Simulation summary

- HfGeTe4 in Cmc21: r²SCAN+rVV10 phononic thermal conductivity κ_ph parallel to the crystallographic a axis at room temperature from the BTE at the r2SCAN level 6.37 W/(m·K), κ_L along b at room temperature (r2SCAN, phonon BTE) 0.96 W/(m·K), lattice thermal conductivity along [001] at room temperature obtained by solving the BTE with r2SCAN force constants 2.50 W/(m·K), κ-weighted median phonon MFP (r2SCAN, BTE, 300 K) 44.6 nm, directionally averaged lattice thermal conductivity κ_l at room temperature for a monoisotopic composition (Peierls–Boltzmann equation, r2SCAN) 3.33 W/(m·K), τ_4ph⁻¹/τ_tot⁻¹ for heat-carrying modes (r2SCAN-BTE, T = 300 K) 4.3 %
- CdLuCsTe₃ in Cmcm: r²SCAN+rVV10 phononic thermal conductivity κ_ph parallel to the crystallographic a axis at room temperature from the BTE at the r2SCAN level 1.66 W/(m·K), κ_L along b at room temperature (r2SCAN, phonon BTE) 0.47 W/(m·K), lattice thermal conductivity along [001] at room temperature obtained by solving the BTE with r2SCAN force constants 1.19 W/(m·K), κ-weighted median phonon MFP (r2SCAN, BTE, 300 K) 16.2 nm, directionally averaged lattice thermal conductivity κ_l at room temperature for a monoisotopic composition (Peierls–Boltzmann equation, r2SCAN) 1.11 W/(m·K), τ_4ph⁻¹/τ_tot⁻¹ for heat-carrying modes (r2SCAN-BTE, T = 300 K) 12.7 %
- GaInCu₂Te₄ in I4̄: DFT-r2SCAN phononic thermal conductivity κ_ph parallel to the crystallographic a axis at room temperature from the BTE at the r2SCAN level 7.91 W/(m·K), κ_L along b at room temperature (r2SCAN, phonon BTE) 7.91 W/(m·K), lattice thermal conductivity along [001] at room temperature obtained by solving the BTE with r2SCAN force constants 7.64 W/(m·K), κ-weighted median phonon MFP (r2SCAN, BTE, 300 K) 146.0 nm, directionally averaged lattice thermal conductivity κ_l at room temperature for a monoisotopic composition (Peierls–Boltzmann equation, r2SCAN) 7.93 W/(m·K), τ_4ph⁻¹/τ_tot⁻¹ for heat-carrying modes (r2SCAN-BTE, T = 300 K) 15.0 %
- TlCsO₂ in P6₃/mmc: DFT-r2SCAN phononic thermal conductivity κ_ph parallel to the crystallographic a axis at room temperature from the BTE at the r2SCAN level 3.49 W/(m·K), κ_L along b at room temperature (r2SCAN, phonon BTE) 3.49 W/(m·K), lattice thermal conductivity along [001] at room temperature obtained by solving the BTE with r2SCAN force constants 2.20 W/(m·K), κ-weighted median phonon MFP (r2SCAN, BTE, 300 K) 7.6 nm, directionally averaged lattice thermal conductivity κ_l at room temperature for a monoisotopic composition (Peierls–Boltzmann equation, r2SCAN) 3.06 W/(m·K), τ_4ph⁻¹/τ_tot⁻¹ for heat-carrying modes (r2SCAN-BTE, T = 300 K) 7.9 %
- InSmS₃ in Pmc2₁: DFT-r2SCAN phononic thermal conductivity κ_ph parallel to the crystallographic a axis at room temperature from the BTE at the r2SCAN level 4.00 W/(m·K), κ_L along b at room temperature (r2SCAN, phonon BTE) 1.72 W/(m·K), lattice thermal conductivity along [001] at room temperature obtained by solving the BTE with r2SCAN force constants 2.97 W/(m·K), κ-weighted median phonon MFP (r2SCAN, BTE, 300 K) 36.4 nm, directionally averaged lattice thermal conductivity κ_l at room temperature for a monoisotopic composition (Peierls–Boltzmann equation, r2SCAN) 2.92 W/(m·K), τ_4ph⁻¹/τ_tot⁻¹ for heat-carrying modes (r2SCAN-BTE, T = 300 K) 6.5 %
- Ga₂In₂AuAg₃Te₈ in P2: r²SCAN+rVV10 phononic thermal conductivity κ_ph parallel to the crystallographic a axis at room temperature from the BTE at the r2SCAN level 0.48 W/(m·K), κ_L along b at room temperature (r2SCAN, phonon BTE) 0.40 W/(m·K), lattice thermal conductivity along [001] at room temperature obtained by solving the BTE with r2SCAN force constants 0.50 W/(m·K), κ-weighted median phonon MFP (r2SCAN, BTE, 300 K) 5.1 nm, directionally averaged lattice thermal conductivity κ_l at room temperature for a monoisotopic composition (Peierls–Boltzmann equation, r2SCAN) 0.46 W/(m·K), τ_4ph⁻¹/τ_tot⁻¹ for heat-carrying modes (r2SCAN-BTE, T = 300 K) 33.0 %
- MgTiB₂O₆ in R3̄: DFT-r2SCAN phononic thermal conductivity κ_ph parallel to the crystallographic a axis at room temperature from the BTE at the r2SCAN level 14.84 W/(m·K), κ_L along b at room temperature (r2SCAN, phonon BTE) 14.84 W/(m·K), lattice thermal conductivity along [001] at room temperature obtained by solving the BTE with r2SCAN force constants 10.00 W/(m·K), κ-weighted median phonon MFP (r2SCAN, BTE, 300 K) 25.5 nm, directionally averaged lattice thermal conductivity κ_l at room temperature for a monoisotopic composition (Peierls–Boltzmann equation, r2SCAN) 13.57 W/(m·K), τ_4ph⁻¹/τ_tot⁻¹ for heat-carrying modes (r2SCAN-BTE, T = 300 K) 4.6 %